{"compound": "BiGaZrO5", "space_group": "C2", "method": "r2SCAN+rVV10", "net magnetic moment [μB/formula unit]": 0.00}
{"compound": "CdCl2", "space_group": "P42/mnm", "method": "r2SCAN+rVV10", "net magnetic moment [μB/formula unit]": 0.00}